DFT results

According to r²SCAN, TaYC2 (space group R-3m, no. 166) has a unit-cell volume (hexagonal axes, 12 atoms) of 157.8 Å³. At the vdW-DF-cx level, Mo2NbTa3 (space group P4/mmm, no. 123) shows a unit-cell volume of 101.0 Å³ and a number of atoms in the cell of 6. According to EAM (force field), Co3Ni (space group Pm-3m, no. 221) has a unit-cell volume of 44.38 Å³ and a number of formula units Z of 1. According to GFN1-xTB (tight binding), GaAlAs2 (space group R-3m) has a unit-cell volume (hexagonal axes) of 216.5 Å³ and a number of formula units Z of 3. According to PBEsol, ZnPb4S4Se (space group Cm, no. 8) has a unit-cell volume (20 atoms) of 512.7 Å³ and a volume per atom of 25.64 Å³. At the r²SCAN+D3(BJ) level, Sn3Zr2S7Se3 (space group P3m1, no. 156) shows a unit-cell volume of 355.9 Å³ and a number of atoms in the cell of 15. At the r²SCAN level, ReMn2N3 (space group P63/mmc, no. 194) shows a unit-cell volume (12 atoms) of 126.6 Å³. According to r²SCAN+D3(BJ), TaNaI6 (space group C2/m, no. 12) has a unit-cell volume of 622.2 Å³, a number of formula units Z of 2 and a volume per atom of 38.89 Å³. According to PBE+D3, ZnHg4Te5 (space group I-4m2, no. 119) has a unit-cell volume of 693.6 Å³ and a number of formula units Z of 2. At the BEEF-vdW level, MoSSe (space group Cm) shows a unit-cell volume of 251.4 Å³ and a number of atoms in the cell of 12. According to PBEsol, NbTaSr2O7 (space group Amm2, no. 38) has a unit-cell volume (44 atoms) of 611.4 Å³ and a volume per atom of 13.90 Å³. At the r²SCAN level, Mo2MgO7 (space group Pa-3, no. 205) shows a unit-cell volume (Z = 4) of 714.4 Å³. At the r²SCAN+SOC level, InCuPdHf (space group Imm2, no. 44) shows a unit-cell volume (8 atoms) of 134.5 Å³. According to r²SCAN, CdRb2O2 (space group Pbcn, no. 60) has a unit-cell volume (Z = 4) of 423.6 Å³. At the r²SCAN+rVV10 level, C19H16ClNO2 (space group P-1, no. 2) shows a unit-cell volume of 758.2 Å³ and a number of atoms in the cell of 78. According to PBEsol, TiGeSi (space group F222, no. 22) has a unit-cell volume (24 atoms) of 352.1 Å³.